Task: estimate the PET-OMat-S (machine-learned potential) result for C15 LaRh₂ in Fd-3m, #227.
Answer: cell volume V (Z = 8) 456.2 Å³

Q: What does r²SCAN+D3(BJ) give for cubic Cu3 Ti1 in Fm-3m, #225?
A: The volume of the conventional unit cell (Z = 4) is 197.0 Å³.